DFT results

SrGeSe2 [C2/c] by r²SCAN+rVV10 → mean on site force constant (Sr) 78 N/m, mean on site force constant (Ge) 74 N/m, mean on site force constant (Se) 80 N/m
Zn2CrWO6 [P21/c] by r²SCAN+U shifted to the HSE06 gap → calculated onset above band gap 0.40 eV, onset of direct absorption at 10 per μm 2.71 eV, direct absorption at 589 nm 5.9 per μm, efficiency of an ideal solar cell 0.5 μm thick by direct absorption 22.6 %
Ti2TaPtN [P4/mmm] by r2SCAN meta-GGA → density 11.5 g/cm³
glassy As23Ge14Se12Te51 by HSE06 hybrid DFT (remark: a learned potential made the glass) → calculated gap without tail states 1.413 eV